rhombohedral Ba₃GdIrO₆ (R-3c) was studied in DFT (r2SCAN), where its hole effective mass m_h* in the (001) plane equals 5.1 mₑ and its hole effective mass along [001] equals 7.5 mₑ.

monoclinic Sr₂WMoO₆ (P2₁/c) was studied in r²SCAN+U, where its hole mass along the b-axis equals 1.4 mₑ and its hole effective mass along a equals 1.9 mₑ.

rhombohedral KBiTe₂ (R-3m) was studied in r²SCAN+rVV10, where its hole effective mass m_h* in the (001) plane equals 0.92 mₑ and its hole effective mass along [001] equals 15 mₑ.

C12H9Br3N2Zn (P-1) was studied in r²SCAN+rVV10, where its hole mass 3° off the a-axis equals 3.1 mₑ, its hole effective mass m_h* at 15° from the (001) normal equals 13 mₑ and its m_h* (14° from b*) equals 48 mₑ.

orthorhombic Cs₂AgCl₂F₂ (Cmce) was studied in r²SCAN+rVV10, where its hole effective mass along [001] equals 3.6 mₑ and its hole mass along the b-axis equals 4.0 mₑ.

Within r²SCAN+rVV10, orthorhombic Tl₂SbF₅ (Cmcm) is found to have a hole effective mass along a of 1.1 mₑ, a hole mass along the b-axis of 2.7 mₑ and a hole effective mass along [001] of 3.2 mₑ.

Within r²SCAN+rVV10, monoclinic K₃NaTl₂Br₆ (C2/m) is found to have a hole mass 5° off the bc-plane normal of 2.2 mₑ, a hole mass along the b-axis of 3.8 mₑ and a hole effective mass m_h* at 5° from [001] of 7.4 mₑ.

Within DFT (r2SCAN), monoclinic NaCrNpO₆ (C2/c) is found to have a hole mass along the b-axis of 2.9 mₑ, a hole effective mass along a of 4.5 mₑ and a hole effective mass along [001] of 37 mₑ.

Within r²SCAN+U+rVV10, trigonal MnSnGeCl₆ (P-31c) is found to have a hole effective mass m_h* in the (001) plane of 0.74 mₑ and a hole effective mass along [001] of 0.79 mₑ.

MgZn7O8 (Cm) was studied in DFT (r2SCAN), where its hole mass along the b-axis equals 1.8 mₑ, its effective hole mass along the ab-plane normal equals 1.8 mₑ and its hole effective mass along a equals 3.1 mₑ.

hexagonal BaSn₃O₄ (P-62c) was studied in DFT (r2SCAN), where its hole effective mass m_h* in the (001) plane equals 1.1 mₑ and its hole effective mass along [001] equals 1.2 mₑ.

monoclinic FrPN₂ (C2/c) was studied in DFT (r2SCAN), where its hole effective mass along [001] equals 0.81 mₑ and its m_h* normal to the bc plane equals 7.8 mₑ.

Within DFT (r2SCAN), triclinic lithium perrhenate (P-1) is found to have an effective hole mass 20° away from the [011] direction of 14 mₑ, an effective hole mass 11° away from the [01−1] direction of 22 mₑ and a hole mass 3° off the bc-plane normal of 40 mₑ.

Within DFT (r2SCAN), monoclinic AgAlSeS (Cc) is found to have a hole mass 13° off the bc-plane normal of 0.89 mₑ, a hole mass along the b-axis of 1.9 mₑ and a hole effective mass m_h* at 13° from [001] of 2.5 mₑ.

Within DFT (r2SCAN), orthorhombic Sc₂SnS₄ (Cmcm) is found to have a hole effective mass along a of 0.37 mₑ, a hole mass along the b-axis of 0.46 mₑ and a hole effective mass along [001] of 1.5 mₑ.

rhombohedral Ag₂HgMnCl₆ (R3) was studied in r²SCAN+U+rVV10, where its hole effective mass m_h* in the (001) plane equals 3.1 mₑ and its hole effective mass along [001] equals 13 mₑ.

Within r²SCAN+rVV10, monoclinic Na₂Pb₃CeSe₆ (C2/m) is found to have an effective hole mass 12° away from the [101] direction of 0.45 mₑ, an effective hole mass 12° away from the [10−1] direction of 1.0 mₑ and a hole mass along the b-axis of 1.5 mₑ.

triclinic NaLi₂CoF₆ (P1) was studied in r²SCAN+U, where its hole mass 22° off the bc-plane normal equals 12 mₑ and its effective hole mass 10° away from the [01−1] direction equals 32 mₑ.

monoclinic KCuPuBr₅ (C2/c) was studied in r²SCAN+rVV10, where its hole mass along the b-axis equals 5.1 mₑ, its hole mass 8° off the a-axis equals 6.0 mₑ and its hole effective mass m_h* at 8° from the (001) normal equals 18 mₑ.

monoclinic C₁₂H₉BrO (Cc) was studied in r²SCAN+rVV10, where its hole mass 5° off the a-axis equals 3.9 mₑ, its hole effective mass m_h* at 5° from the (001) normal equals 17 mₑ and its hole mass along the b-axis equals 32 mₑ.

Within DFT (r2SCAN), orthorhombic CaMnPa₂O₈ (Cmmm) is found to have a hole effective mass along a of 0.52 mₑ, a hole effective mass along [001] of 3.9 mₑ and a hole mass along the b-axis of 28 mₑ.

Within DFT (r2SCAN), Na5LuW4O16 (I41/a) is found to have a hole effective mass m_h* in the (001) plane of 14 mₑ and a hole effective mass along [001] of 12 mₑ.

Within r²SCAN+rVV10, trigonal La₂GeBrCl (P3m1) is found to have a hole effective mass m_h* in the (001) plane of 1.4 mₑ and a hole effective mass along [001] of 21 mₑ.

orthorhombic CsU₂O₄F₅ (Cmcm) was studied in DFT (r2SCAN), where its hole effective mass along a equals 6.0 mₑ, its hole effective mass along [001] equals 6.4 mₑ and its hole mass along the b-axis equals 7.2 mₑ.

Within DFT (r2SCAN), orthorhombic RaUSi₂O₈ (Cmcm) is found to have a hole effective mass along a of 3.7 mₑ, a hole effective mass along [001] of 16 mₑ and a hole mass along the b-axis of 26 mₑ.

Within r²SCAN+U+rVV10, triclinic TlCuCoCl₅ (P1) is found to have an effective hole mass 14° away from the [110] direction of 3.0 mₑ, an effective hole mass 18° away from the [101] direction of 6.7 mₑ and an effective hole mass 16° away from the [1−10] direction of 21 mₑ.

hexagonal CsGdS₂ (P6₃/mmc) was studied in r²SCAN+rVV10, where its hole effective mass m_h* in the (001) plane equals 1.0 mₑ and its hole effective mass along [001] equals 9.7 mₑ.

Within r²SCAN+rVV10, tetragonal Bi₂OSe₂ (P4/nmm) is found to have a hole effective mass m_h* in the (001) plane of 0.14 mₑ and a hole effective mass along [001] of 21 mₑ.

Within r²SCAN+rVV10, monoclinic KFeZrSe₃ (P2₁/m) is found to have a hole mass along the b-axis of 4.8 mₑ and a hole effective mass along a of 5.4 mₑ.

Within r²SCAN+rVV10, triclinic C₁₆H₁₁BrCl₂O₂ (P-1) is found to have an effective hole mass m_h parallel to [110] of 7.0 mₑ and an effective hole mass 5° away from the [1−10] direction of 18 mₑ.

Within DFT (r2SCAN), Cu2Te2O5Br2 (P-4) is found to have a hole effective mass m_h* in the (001) plane of 4.8 mₑ and a hole effective mass along [001] of 2.2 mₑ.

Within r²SCAN+rVV10, monoclinic Li₂NpTe₃ (C2/m) is found to have a hole mass along the b-axis of 1.2 mₑ, an effective hole mass 10° away from the [10−1] direction of 1.3 mₑ and an effective hole mass 11° away from the [101] direction of 1.6 mₑ.